DFT results

Formula	Space group	Functional	Result
Y₂Ni₂Ag	P4/mbm	DFT (r2SCAN)	electric field gradient (EFG) Vzz at yttrium nuclei 4.56 ×10²¹ V/m²; EFG asymmetry parameter η at the Y site 0.21; electric field gradient (EFG) Vzz at nickel nuclei 4.88 ×10²¹ V/m²; EFG asymmetry parameter η at the Ni site 0.00; magnitude of e²qQ/h at the Ni site 19.1 MHz; highest Ni NQR frequency 9.56 MHz
Sc₄ZrIr₅	P4/mmm	DFT (r2SCAN)	electric field gradient (EFG) Vzz at zirconium nuclei -2.10 ×10²¹ V/m²; EFG asymmetry parameter η at the Zr site 0.00; magnitude of e²qQ/h at the Zr site 8.92 MHz; highest Zr NQR frequency 2.68 MHz